Ca1 O3 Se1 (#14) | r²SCAN | mean on site force constant (Ca): 112 N/m | mean on site force constant (Se): 587 N/m | mean on site force constant (O): 220 N/m
cubic SrSe(100)/orthorhombic GeAsSe(001) stack | r2SCAN+rVV10 with HSE06 band edges | valence offset (film less substrate): 0.618 eV | conduction offset (film less substrate): 1.28 eV
Cs2ZnCl4 (Pnma) | r2SCAN+rVV10 | rms displacement along one axis at 0 K (Cs): 0.053 Å | rms displacement along one axis at 0 K (Zn): 0.052 Å | rms displacement along one axis at 0 K (Cl): 0.072 Å
NH4AsO2 (P21/c), electrons | HSE06 + SOC | highest power factor over relaxation time (300 K): 17 ×10¹⁰ W/(m K² s) | highest power factor over relaxation time (600 K): 39 ×10¹⁰ W/(m K² s) | highest power factor over relaxation time (900 K): 58 ×10¹⁰ W/(m K² s)
Ba1 Sn2 (#194) | HSE06 | calculated band gap: 0.00 eV
rutile GeO$_{2}$ (#136), [001]–[100] shear strain: +4.5% | PBEsol | energy relative to the unstrained cell: 8.396 meV/atom | shear stress: 6.302 GPa
K$_{4}$Ni(N$_{3}$)$_{6}$·2H$_{2}$O (#2) | r²SCAN | shear modulus: 6.8 GPa | Young's modulus: 18.7 GPa | Poisson ratio: 0.37 | density: 2.14 g/cm³ | hydrostatic bulk modulus: 22.2 GPa | universal anisotropy index: 6.3
Au1 Br3 Rb4 (#65) | r2SCAN+rVV10 shifted to the HSE06 gap | refractive index at 589 nm (along a): 1.80 | refractive index at 589 nm (along b): 1.79 | refractive index at 589 nm (along c): 1.81
RbBr2Cl (R3m) | r2SCAN+rVV10 | energy above hull: 40 meV/atom | cohesive energy: 2.43 eV/atom | density: 3.72 g/cm³
Cu1 Fe1 Ir2 (#166) | r²SCAN | formation energy: -0.03 eV per atom
Ag1 Al1 Cr4 Se8 (#216) | r²SCAN | mean on site force constant (Ag): 77 N/m | mean on site force constant (Al): 135 N/m | mean on site force constant (Cr): 166 N/m | mean on site force constant (Se): 136 N/m
Cd2 Mg1 O3 (#164), -1.5% biaxial strain parallel to (0001) | PET-OMat-S (machine-learned potential) | mean lattice thermal conductivity at 300 K: 5.366 W/(m K) | lattice thermal conductivity across the c axis at 300 K: 5.627 W/(m K) | lattice thermal conductivity along the c axis at 300 K: 4.843 W/(m K) | mean lattice thermal conductivity at 300 K with a single isotope of each element: 5.441 W/(m K)